DFT results

| Formula | Space group | Method | Remark | Net moment [μB/formula unit] |
|---|---|---|---|---|
| rhombohedral europium oxybromide | R-3m | HSE06 | another spin order may be lower | 6.0 |
| monoclinic Pt2AuGa | P2/m | r²SCAN | - | 0.00 |
| W3VS6Se2 | P3m1 | r2SCAN+D3(BJ) | another spin order may be lower | 1.0 |
| tetragonal Fe4RhPd4 | I4/mmm | HSE06 | - | 15.84 |
| monoclinic Co2FeSb3O12 | P21/c | r2SCAN+U | - | 0.00 |
| monoclinic Ni2Te3O8 | C2/c | r2SCAN+U+rVV10 | - | 0.00 |
| tetragonal Ti2MnGa | P4/mmm | r²SCAN | - | 1.50 |
| cotunnite-type europium(II) fluoride | - | r²SCAN | the magnetic order is undecided | 7.00 |